Simulation summary

[DD-RSH-CAM] CaPbHf2O6 in Imm2, neutral O vacancy (site 1 of 3), 40-atom cell: computed largest spacing between adjacent energy levels near the Fermi level = 2.418 eV, computed highest occupied to lowest unoccupied eigenvalue gap = 2.388 eV